1. Cs2SiTe3 (No. 12): PBE cell volume V (Z = 4) 1206 Å³